With r²SCAN, we obtain for Cu2HgGeTeSSe2 (P1) a volume of the unit cell (8 atoms) of 189.2 Å³.
With r²SCAN+U, we obtain for cadmium chromium oxide (Cd2Cr3O8) (P-1) a volume of the unit cell (Z = 1) of 149.5 Å³ and a volume per atom of 11.50 Å³.